DFT results

Crystal  Space group  Functional  Result
AuPb₂Rb  Cmcm, orthorhombic  Eliashberg theory (on r2SCAN's linear response, with PBEsol's spin-orbit correction)  r2SCAN λ⟨ω²⟩ with spin-orbit correction where applied 25 meV²; logarithmic average phonon frequency ω_log 5.6 meV
SrGe2  P-3m1  r²SCAN  r2SCAN λ⟨ω²⟩ with spin-orbit correction where applied 45 meV²; logarithmic moment ω_log of the Eliashberg spectral function at the r2SCAN level, after any spin-orbit correction 12.8 meV; thermodynamic critical field Hc at 0 K 0 mT